Calculated properties

Formula, Space group, Method, EFG tensor eigenvalue V_zz for Ge [×10²¹ V/m²], Ge quadrupolar asymmetry parameter η_Q, Magnitude of the Ge quadrupole coupling constant [MHz], Highest zero-field quadrupole resonance frequency of the Ge nuclei [MHz]
Y₃Ge₂, P4/mbm, r2SCAN, 10.6, 0.25, 50.5, 8.37